Simulation summary

Ga$_{5}$IrZr (P4/mmm), neutral vacancy on the Ir sublattice, relative to the pure elements, supercell of 28 atoms by PBEsol => E$_{f}$ 1.7 eV
NiAl(111)/ScAl$_{3}$C$_{3}$(0001) interface by r2SCAN+rVV10 with HSE06 band edges (remark: this method failed a lab check: a barrier's change between two metals on one substrate) => n-type barrier height 0.590 eV, p-type barrier height 0.139 eV
CuMgMn3O8 (C2/m) by r2SCAN+U => energy above hull (E$_{hull}$) 57 meV atom⁻¹, crystallographic density D$_{x}$ 4.43 g cm⁻³
CuPdAsS2 (Cmc21) by r²SCAN => computed band gap 0.0 eV
PbGeS$_{3}$ (P2$_{1}$/c) by HSE06 => computed single-layer band gap 3.14 eV
CdMgSTe (P3m1), uniaxial [0001] strain of +1% by HSE06 => lowest optical-branch frequency at the BZ center (negative for an imaginary mode) 43.49 1/cm
Ga$_{5}$Co (I4/mcm), neutral vacancy on the Ga sublattice (9-fold site), supercell of 24 atoms by r²SCAN => mean radial shift ⟨Δr⟩ of the defect's first neighbours (negative if inward) -0.143 Å, largest displacement magnitude among host-lattice atoms 1.239 Å
NdCu4P2 (Pnnm) by r²SCAN => volume-normalised absorption cross-section of a small spherical particle in water over 400–700 nm 14 μm²/μm³, volume-normalised absorption cross-section of a small spherical particle in water over 700–1350 nm 5.3 μm²/μm³